Calculated properties

According to PET-OMat-S (machine-learned potential), Be2Hg2Zn3Te7 [R3m, rhombohedral] (remark: without LO-TO splitting) has a highest zone-center phonon frequency of 459 cm-1.
According to GFN1-xTB (tight binding), GeSi3 [P-4m2, tetragonal] ([100]–[001] shear strain: +4.5%) (remark: doubtful: the gap is so narrow that the bands may be crossed or inverted) has a calculated band gap of 0.03 eV.
According to G0W0+BSE, wolframite-type ScTaO4 [P2/c] (+2.4% uniaxial strain along [010], other dimensions held) has a binding energy of the lowest direct exciton of 0.687 eV, an energy of the lowest bright exciton of 5.849 eV and a refractive index at 589 nm with excitons of 2.199.
According to DFT-r2SCAN, CaCe3P4 [Cmmm, orthorhombic] has a field gradient Vzz (Ca) of 0.25 ×10²¹ V/m², a field gradient's asymmetry (Ca) of 0.48, a quadrupole coupling size (Ca) of 0.247 MHz and a highest NQR line (Ca) of 0.052 MHz.
According to DFT-r2SCAN, BaGe2 [P6/mmm, hexagonal] (remark: doubtful) has a mean Fermi velocity of 5.304 10⁵ m/s.
At the HSE06 + spin-orbit coupling level, NaZn4As3 [R-3m] shows a undoped conductivity over relaxation time (a, 600 K) of 0.017 ×10¹⁸ per Ω m s, a undoped conductivity over relaxation time (a, 900 K) of 0.28 ×10¹⁸ per Ω m s, a undoped conductivity over relaxation time (c, 600 K) of 0.0057 ×10¹⁸ per Ω m s and a undoped conductivity over relaxation time (c, 900 K) of 0.083 ×10¹⁸ per Ω m s.
At the DFT-r2SCAN level, Sr6Rh5O15 [R32, rhombohedral] shows an elastic constant (C11) of 149 GPa, an elastic constant (C12) of 59.5 GPa, an elastic constant (C13) of 64.2 GPa, an elastic constant (C33) of 230 GPa, an elastic constant (C44) of 38.5 GPa and an elastic constant (C14) of -2.2 GPa.
According to r²SCAN+D3(BJ)-ATM, ZnHfO3 [R3c, rhombohedral] has a hole mass (harmonic mean over directions) of 2.782 m_e.
According to DFT-r2SCAN, the (10-10) facet of h-LuFeO3 [P6_3cm, hexagonal] has a surface energy of 1.23 J/m2.
At the r²SCAN+U level, SrCr2F6 [C2/m] shows an elastic constant (C44) of 34.2 GPa, an elastic constant (C55) of 29.7 GPa, an elastic constant (C66) of 7.3 GPa, an elastic constant (C15) of 8.0 GPa, an elastic constant (C25) of -10.4 GPa and an elastic constant (C35) of 6.1 GPa.
According to DFT-r2SCAN, Sr3Rh2Ga4 [C2/m, monoclinic] has a field gradient Vzz (Rh) of -2.88 ×10²¹ V/m² and a field gradient's asymmetry (Rh) of 0.56.
In experiments on Cr2(SO4)3 (R-3), the formation enthalpy is -1.775 eV/atom (298 K). According to PET-OMATPES (a learned potential that was trained on r²SCAN), at its own relaxed structure and not DFT's, Cr2(SO4)3 [R-3] has a formation energy of -1.73 eV/atom.